Computed values

Calculations on TlNpSnCl₆ (P-31c) with r2SCAN+U yield a distance to the convex hull of 69 meV per atom and a volumetric mass density of 4.12 g/cm3.
With r2SCAN+rVV10, we obtain for C2H10GaN (C2/c) a distance to the convex hull of 162 meV per atom, an atomization energy per atom of 3.45 eV per atom and a volumetric mass density of 1.56 g/cm3.
Calculations on KCuMnCl6 (C2) with r2SCAN+U+rVV10 yield a distance to the convex hull of 45 meV per atom and a volumetric mass density of 2.65 g/cm3.
With r2SCAN+U, we obtain for BaCuFeF₇ (Cc) a distance to the convex hull of 11 meV per atom and a volumetric mass density of 4.91 g/cm3.